Computed values

r2SCAN+rVV10 with HSE06 band edges gives monolayer GaS on Os(0001) (remark: this method failed a lab check: a barrier's change between two contacts, against spectra) an electron Schottky barrier of 0.740 eV and a hole Schottky barrier of 2.53 eV.

r2SCAN shifted to the HSE06 gap + spin-orbit coupling gives IrSF (space group P3m1) an ordinary refractive index at 589 nm of 3.48 and a RI at 589 nm (along c) of 2.43.

r2SCAN+rVV10 gives BiBa6Sb2Br3 (space group C2/m) a magnitude of the Sb quadrupole coupling constant of 79.3 MHz and a maximum antimony nuclear quadrupole resonance (NQR) frequency of 23.8 MHz.

r2SCAN+U predicts that the magnesium indium molybdenum oxide MgInMoO4 (space group Imma) has a magnetic moment per atom of 0.00 μ_B/atom.

r2SCAN gives VNa3O2S2 (space group Pbca) an electron effective mass along the b axis of 13 m0, an electron effective mass me* along the c direction of 22 m0 and an effective mass of electrons along the crystallographic a axis of 24 m0.

MACE-MPA-0 (machine-learned potential) gives the Ir-Co-Ag compound IrCo5Ag2 (space group Amm2) a bulk elastic modulus of 154 GPa.

r2SCAN+rVV10 with HSE06 band edges gives Va(Al) in gold aluminum telluride AuAlTe2 (space group Ibam) a ZPL energy for electron capture by the 0 charge state of 0.93 eV, a relaxation energy E_rel (electron capture, initial charge 0) of 0.09 eV, an emission peak energy for radiative electron capture in charge state 0 of 0.84 eV and a PL FWHM (300 K, electron capture, initial charge 0) of 0.16 eV.

r2SCAN+rVV10 gives Va(P)^{0} (4-fold site) in yttrium manganese nickel phosphide Y2MnNi4P3 (space group P-4m2) (relative to the pure elements, supercell of 40 atoms) (remark: doubtful: it includes the strain energy of another functional's geometry) an E_f of 4.20 eV.

r2SCAN+rVV10 predicts that Hg2Cs3Cl2F5 (space group I4/mmm) has a Bader volume averaged over Cs sites of 33.2 Å3, a Bader volume averaged over Hg sites of 17.9 Å3, a Bader volume averaged over Cl sites of 32.8 Å3 and a Bader volume averaged over F sites of 14.7 Å3.

rVV10 gives CdPb3SSe3 (space group Imm2) (+1% equibiaxial strain in (001), other strain components zero) a lowest Γ-point phonon frequency excluding acoustic modes (imaginary reported as negative) of 17.78 cm-1.

r2SCAN shifted to the HSE06 gap gives Pr3GdAl4O12 (space group R32) a long-wavelength limit of the optical refractive index n∞ of 1.97, a high-frequency dielectric constant of 3.89, a real refractive index (589 nm) of 2.00, a long-wavelength birefringence of 0.027, a birefringence at 589 nm of 0.028 and an Abbe's number of 54.

r2SCAN gives the (110) surface of Y11Ni4In9 (space group Cmmm) (ending in half a plane of Y over YIn) a surface energy per unit area of 1.08 J/m².

r2SCAN+U gives the yttrium silver chromium oxide YAgCr2O8 (space group I-4) a lattice thermal conductivity along the a axis at 300 K from the Boltzmann transport equation with r2SCAN+U of 2.44 W/m·K, a r2SCAN+U phonon thermal conductivity in the b direction at 300 K from the Boltzmann transport equation of 2.44 W/m·K, a κL along c at 300 K (r2SCAN+U, phonon BTE) of 1.76 W/m·K, a largest principal value of the r2SCAN+U BTE lattice thermal conductivity tensor at 300 K of 2.44 W/m·K, a r2SCAN+U BTE phonon MFP at 50% thermal conductivity accumulation at 300 K of 9.5 nm and an average lattice thermal conductivity of the isotopically pure crystal at 300 K (BTE, r2SCAN+U) of 2.22 W/m·K.

r2SCAN gives the strontium silver gold oxide Sr2AgAuO4 (space group C2/m) a B/G of 2.76, a vl of 4.36 km/s, a shear wave velocity of 2.16 km/s, an average sound velocity of 2.42 km/s, a Debye temperature θD of 288 K and an amorphous limit of the lattice thermal conductivity of 0.77 W/m·K.

r2SCAN gives Ba3BO3As (space group P63/mmc) a static εr of 14.2.

MACE-MPA-0 (machine-learned potential) predicts that a neutral Ti-on-Pd antisite in Ti6PdIn (space group Pm-3) (32-atom cell, from the pure elements) has an E_f of 1.93 eV.

r2SCAN gives H3O5BeP (space group Pna21) a mean atomic volume of 8.7 Å³ per atom.

r2SCAN+rVV10 gives OsRbH2Br8 (space group P-1) a VB1–VB2 splitting in the spin channel of the VBM of 0.01 eV.

r2SCAN predicts that Sc6CO5 (space group C2/m) has a nearest-neighbour Sc–C distance of 2.19 Å and a nearest-neighbour Sc–O distance of 2.24 Å.

PBEsol predicts that the Y-Ru-Pd-Zn compound Y2RuPdZn (space group Imm2) has a bulk elastic modulus of 110 GPa.

GW (G₀W₀@r2SCAN) predicts that the copper tin phosphide Cu4SnP10 (space group R3m) has a quasiparticle weight at the valence band maximum of 0.74 and a quasi-particle pole strength at the conduction band bottom of 0.78.

r2SCAN+rVV10 gives the thallium magnesium bromide Tl6MgBr8 (space group Fm-3m) an electric field gradient Vzz at Tl of 7.16 ×10²¹ V/m², a Tl-site field-gradient asymmetry parameter of 0.43 and an electric field gradient Vzz at Mg of 0.00 ×10²¹ V/m².

PBEsol predicts that Ce(Ba) in tetragonal MoBaO4 (site fraction 1/4) has a net spin magnetization integrated over the cell of 2 μ_B and a max. atomic spin moment ms of 0.964 μ_B.

vdW-DF2 predicts that the praseodymium ruthenium phosphide PrRu4P12 (space group Im-3) has a modulus of elasticity in shear (isotropic) of 86.6 GPa, an aggregate Young's modulus of 210 GPa, an isotropic Poisson's ratio of 0.213, an elastic stiffness constant C11 of 234 GPa, an elastic stiffness constant C12 of 66.4 GPa and an elastic stiffness constant C13 of 66.4 GPa.